Computed values

BiScGe2Te6 (No. 146); HSE06; calculated smallest direct band-gap energy Eg,dir 1.88 eV
Fr2NaCrCl6 (Fm-3m); r2SCAN+U+rVV10; volume per atom 27.4 Å^3/atom
NH4VO3 (No. 57); r2SCAN+rVV10; energy above the hull (EAH) 0.0 meV atom⁻¹; cohesive energy of the solid 4.46 eV atom⁻¹; ρ_calc 2.41 g cm⁻³; vs observed: density = 2.326 g/cm³ (listed as specific gravity)
Ba3ScU2O9 (Cm); r2SCAN+U shifted to the HSE06 gap; refractive index along the b axis at 589 nm 2.19; refractive index at 589 nm at 41° to the c axis 2.24; 589 nm refractive index along an indicatrix axis inclined at 41° to a 2.30
Na6Si3OS8 (No. 14); vdW-DF-cx; calculated energy gap 3.49 eV; vs observed: Na6Si3OS8 (monoclinic): band gap = 3.57 eV
Sb4Se3S3(010) (No. 26), top layer S, then Sb, Se, Se and Sb; r2SCAN+rVV10; directionally averaged tensile surface stress 0.7 N/m
RuSn (No. 198); r2SCAN; ΔEf -0.04 eV atom⁻¹
Ba4CaTe5 (No. 139), biaxially strained by +1.6% in the (110) plane; PBE0; calculated energy gap 2.95 eV
Ca5As2OS (No. 36); r2SCAN; 44 component of the elastic stiffness tensor in Voigt notation 23.1 GPa; 55 component of the elastic stiffness tensor in Voigt notation 45.2 GPa; 66 component of the elastic stiffness tensor in Voigt notation 43.9 GPa
Ca3Pt3Zn (Cmcm); r2SCAN (remark: metallic, and in good metals electrons carry most of the heat); Pugh ratio (K/G) 2.45; compressional wave velocity 3.79 km s⁻¹; vt 1.95 km s⁻¹; mean sound velocity vm 2.18 km s⁻¹; Debye temperature 233 K; glass limit of κ_lat 0.55 W/mK
Cu2P, (111)-oriented slab, thickness ≈ 12 Å; PBEsol; near-Fermi-level density of states (DOS, window half-width ≈ 0.2 eV) 0.439 states/eV per atom
HfTaNb2Ni4Si8 (I4mm), no spin; optB88-vdW (remark: doubtful: it includes the strain energy of another functional's geometry); E − E(FM start) 0.13 meV per Ni atom
La3YMg4 (No. 123); r2SCAN; plasma frequency 2.57 eV; rms Fermi velocity ⟨v_F²⟩^(1/2) 3.07 ×10⁵ m/s; bulk resistivity × electron mean free path 25.7 ×10⁻¹⁶ Ω m²; ħω_p,min 1.93 eV; ħω_p (max) 2.83 eV; ρλ along the most favorable axis 20.4 ×10⁻¹⁶ Ω m²
BaYSe2F (No. 123); r2SCAN + spin-orbit coupling; valence-band spin splitting 0.00 meV; linear-in-k valence-band spin-splitting parameter 0.00 eV Å; conduction band spin-splitting energy 0.00 meV; spin-splitting coefficient α for conduction electrons 0.00 eV Å
Cu3Ni3S8 (No. 166); r2SCAN + spin-orbit coupling; spin magnetisation 0.08 T
Mg2GeSi (No. 38); PET-OMat-S (machine-learned potential); min. optical phonon freq. at Γ (imag. as negative) -33.38 cm-1